Calculated properties

## C5H11ClN4O in P21, no. 4
r2SCAN results
r²SCAN energy gap without spin-orbit interaction: 4.21 eV

## Tl3SbTeS2 in Cm, no. 8
HSE06 results
calculated E_gap: 1.06 eV

## BaAg2CrS4 in I-42m, no. 121
r2SCAN results
VB1–VB2 splitting in the spin channel of the VBM: 0.83 eV

## MoPd5Te in P4/mmm, no. 123
r2SCAN results
elastic shear modulus: 42 GPa
Young's modulus: 115 GPa